DFT results

According to r²SCAN+rVV10, Fr2NaYbI6 (Fm-3m) has a highest zero-field quadrupole resonance frequency of the I nuclei of 72.7 MHz.